[HSE06] Sr3IrO6 [P1]: calculated Eg (direct) = 1.92 eV
[HSE06] NaRuF5 [C2/c]: calculated Eg (direct) = 2.77 eV
[r2SCAN+rVV10] Th6IrCl15 [Im-3m]: calculated Eg (direct) = 1.00 eV, calculated SOC-corrected band gap = 1.02 eV
[r2SCAN+rVV10] Sr3Si2As4 [C2/c]: calculated Eg (direct) = 1.17 eV
[HSE06] TlNO3-III: calculated Eg (direct) = 4.59 eV
[HSE06] CaOs2O6 [P-31m]: calculated Eg (direct) = 2.57 eV
[r2SCAN+U] RbMnVO4 [P6_3]: calculated Eg (direct) = 2.75 eV
[HSE06] CuMn5(PO4)4 [P21]: calculated Eg (direct) = 2.24 eV
[r2SCAN+rVV10] C12H10BiBr3N2 [P-1]: calculated Eg (direct) = 2.42 eV, calculated SOC-corrected band gap = 2.26 eV
[HSE06] UVF6 [Fm-3m]: calculated Eg (direct) = 2.09 eV
[HSE06] RaFeRuO6 [P312]: calculated Eg (direct) = 1.50 eV
[r2SCAN] Y2CF2 [P-3m1]: calculated Eg (direct) = 1.59 eV